{"compound": "VMoN2", "space_group": "P63/mmc, no. 194", "method": "MACE-MPA-0 (machine-learned potential)", "volume of the conventional unit cell (8 atoms) [Å³]": 75.20}
{"compound": "InGaAlSb3", "space_group": "Imm2, no. 44", "method": "r2SCAN+rVV10", "volume of the conventional unit cell [Å³]": 368.0, "number of atoms in the cell": 12, "volume per atom [Å³]": 30.67}
{"compound": "carbon dioxide", "space_group": "P42/mnm, no. 136", "method": "PBEsol+D3(BJ)", "volume of the conventional unit cell (Z = 2) [Å³]": 79.75}
{"compound": "Pb2Nd2ZnW2O12", "space_group": "R-3, no. 148", "method": "DFT-PBEsol", "volume of the conventional unit cell (hexagonal axes, 57 atoms) [Å³]": 724.8}
{"compound": "BaSr3O3", "space_group": "R3m, no. 160", "method": "hybrid DFT (HSE06)", "volume of the conventional unit cell (hexagonal axes, 21 atoms) [Å³]": 581.6}
{"compound": "Li5GaN2Te", "space_group": "P4/mmm, no. 123", "method": "PET-OMat-S (machine-learned potential)", "volume of the conventional unit cell (Z = 1) [Å³]": 145.1}
{"compound": "CsKCaBrI3", "space_group": "Imm2, no. 44", "method": "DFT-PBEsol", "volume of the conventional unit cell [Å³]": 620.2, "number of atoms in the cell": 14, "volume per atom [Å³]": 44.30}
{"compound": "CeNi", "space_group": "Pm-3m, no. 221", "method": "DFT (r2SCAN)", "volume of the conventional unit cell [Å³]": 38.88, "number of atoms in the cell": 2}
{"compound": "trigonal lithium hexafluorozirconate", "method": "rVV10", "volume of the conventional unit cell (Z = 1) [Å³]": 100.7, "volume per atom [Å³]": 11.19}
{"compound": "Ba2Nb2O5", "space_group": "P4/mmm", "method": "DFT (r2SCAN)", "volume of the conventional unit cell (9 atoms) [Å³]": 136.3}
{"compound": "PdAuSn8", "space_group": "C222", "method": "MACE-MPA-0 (machine-learned potential)", "volume of the conventional unit cell [Å³]": 507.9, "number of atoms in the cell": 20, "volume per atom [Å³]": 25.40}
{"compound": "MgSiO2(CO3)", "space_group": "P1", "method": "r2SCAN+rVV10", "volume of the conventional unit cell (80 atoms) [Å³]": 873.6, "volume per atom [Å³]": 10.92}
{"compound": "defect chalcopyrite cadmium thioaluminate", "space_group": "I-4, no. 82", "method": "DFT (r2SCAN)", "volume of the conventional unit cell (14 atoms) [Å³]": 317.7}
{"compound": "In3AlP2As2", "space_group": "C2, no. 5", "method": "PET-OMAD-S (machine-learned potential)", "volume of the conventional unit cell [Å³]": 405.3, "number of atoms in the cell": 16, "volume per atom [Å³]": 25.33}
{"compound": "Cd2Mg2S3Te", "space_group": "R3m, no. 160", "method": "optB88-vdW", "volume of the conventional unit cell (hexagonal axes) [Å³]": 651.6, "number of atoms in the cell": 24}
{"compound": "ErPd2Si2", "space_group": "I4/mmm, no. 139", "method": "DFT-PBEsol", "volume of the conventional unit cell [Å³]": 166.2, "number of atoms in the cell": 10}
{"compound": "Cu5Ga4", "space_group": "P-1, no. 2", "method": "DFT (r2SCAN)", "volume of the conventional unit cell (9 atoms) [Å³]": 117.7}
{"compound": "RhNiCu", "space_group": "P3m1, no. 156", "method": "hybrid DFT (HSE06)", "volume of the conventional unit cell (Z = 1) [Å³]": 37.80, "volume per atom [Å³]": 12.60}
{"compound": "BaMgF2Br2", "space_group": "Cm, no. 8", "method": "DFT (r2SCAN)", "volume of the conventional unit cell (24 atoms) [Å³]": 562.7}
{"compound": "KRbLi2Te2", "space_group": "P4mm, no. 99", "method": "DFT-PBEsol", "volume of the conventional unit cell [Å³]": 181.6, "number of atoms in the cell": 6}
{"compound": "cadmium metastannate", "space_group": "P21/m, no. 11", "method": "AM05", "volume of the conventional unit cell [Å³]": 151.8, "number of atoms in the cell": 10, "volume per atom [Å³]": 15.18}
{"compound": "Al2PSb", "space_group": "Pmc21, no. 26", "method": "DFT-PBEsol", "volume of the conventional unit cell [Å³]": 196.0, "number of formula units Z": 2}
{"compound": "B2 TiCo", "space_group": "Pm-3m", "method": "BLYP", "volume of the conventional unit cell [Å³]": 27.48, "number of formula units Z": 1}
{"compound": "AgPbAsS3", "space_group": "P21/c", "method": "PET-MAD-S 1.6 (machine-learned potential)", "volume of the conventional unit cell (Z = 4) [Å³]": 575.3}